Simulation summary

compound & space group & functional & cell volume [Å³] & number of atoms in the cell \\
\hline
Ga3AlAs4 & Cm & DFT-LDA & 355.2 & 16 \\